| formula | space group | expt. | theory | ordinary index n$_{o}$ at 589 nm (E ⊥ c) | refractive index along the c axis at 589 nm |
|---|---|---|---|---|---|
| hexagonal barium monoxide | P6$_{3}$/mmc | BaO (Fm-3m): refractive index 1.98 (at 589.3 nm, 293 K) | r2SCAN+rVV10 shifted to the HSE06 gap | 1.91 | 1.84 |